* Sr2CaAu6 (space group P6/mmm): r2SCAN meta-GGA bulk modulus B 61 GPa
* Co3CuAl4 (space group P4/mmm): r²SCAN + spin-orbit coupling magnetocrystalline anisotropy energy per unit volume 0.038 MJ/m³, magnetic anisotropy energy (MAE) 0.0074 meV per magnetic atom
* molybdenite (molybdenum disulphide) (space group P63/mmc), (Se(S) + F(S)) complex: HSE06 hybrid DFT (remark: F_S–Se_S(0) has its parts in two layers) binding energy Eb for F(S) (q = 0) + Se(S) (q = 0) -> (F(S)-Se(S)) (q = 0) (isolated defects minus complex) 0.01 eV
* Hf3MnFe2 (space group P4/mmm): r²SCAN + spin-orbit coupling magnetocrystalline anisotropy energy per unit volume 5.37 MJ/m³, magnetic anisotropy energy (MAE) 1.1 meV per magnetic atom
* β-gallium(III) oxide, (In(Ga) + Be(Ga)) complex: HSE06 hybrid DFT (0/+) charge transition level above the VBM 0.56 eV, (0/+) charge transition level below the CBM 3.62 eV, (−/0) charge transition level above the VBM 1.16 eV, (−/0) charge transition level below the CBM 3.02 eV
* Y3Rh2Ag (space group P4/mmm), -1.5% biaxial strain in the (001) plane: r2SCAN meta-GGA lowest q = 0 optical phonon frequency ν_opt (minus sign if imaginary) 61.23 1/cm
* CsCuO2 (space group Cmcm), T/K = 300: r2SCAN meta-GGA lattice thermal conductivity along the a axis within a single 100 nm grain 0.75 W/m-K, b-axis κph within one 100 nm crystallite 0.86 W/m-K, lattice contribution to the thermal conductivity along c within one grain of size 100 nm 11 W/m-K
* (211)-oriented bcc molybdenum surface, Mo termination above Mo: r2SCAN meta-GGA change in distance of the outermost Mo atoms from the slab midplane on relaxation -0.20 Å
* cubic BaZrO3 (space group Pm-3m), (211) surface: r2SCAN meta-GGA surface energy 1.42 J m-2
* digallium tritelluride (Ga2Te3) (space group Cc), holes in the valence band: HSE06 + spin-orbit coupling thermoelectric power at 600 K and a carrier density of 1e+18 cm⁻³ 498 μV K⁻¹, thermoelectric power at 600 K and a carrier density of 1e+19 cm⁻³ 305 μV K⁻¹, thermoelectric power at 600 K and a carrier density of 1e+20 cm⁻³ 148 μV K⁻¹, thermoelectric power at 600 K and a carrier density of 1e+21 cm⁻³ 59 μV K⁻¹
* Fe2Pt9Ga (space group P4/mmm): r2SCAN meta-GGA 3d-projected electron count per Fe site in the occupied bands 6.3, occupied Fe 3d band center relative to the Fermi level -4.24 eV, 5d-projected electron count per Pt site in the occupied bands 9.0, occupied Pt 5d band center relative to the Fermi level -3.61 eV, 4s-projected electron count per Ga site in the occupied bands 1.3, occupied Ga 4s band center relative to the Fermi level -6.98 eV
* ordered Mg0.5Zn0.5La2 (space group P4/mmm): WC density of states within about 0.2 eV of the Fermi energy 1.393 states/eV per atom
* Zn6TeS5 (space group P31m): PBE0 calculated band gap 3.59 eV
* β-RbSmMo2O8: r2SCAN meta-GGA heat of formation -2.63 eV per atom
* HfZrNi2Pd2In2 (space group P-4m2): r2SCAN meta-GGA optical reflectivity R at 450 nm 42 %, optical reflectivity R at 550 nm 41 %, optical reflectivity R at 633 nm 48 %, optical reflectivity R at 650 nm 47 %
* rhombohedral tungsten disulphide: r²SCAN+rVV10 crystallographic density Dx 7.58 g/cc, signed distance to the hull of all other phases (positive above) -915 meV/atom, atomisation energy per atom 5.77 eV per atom; vs measured: density = 7.73 g/cm³ (3R); WS2 (P63/mmc): cohesive energy = 5.78 eV per atom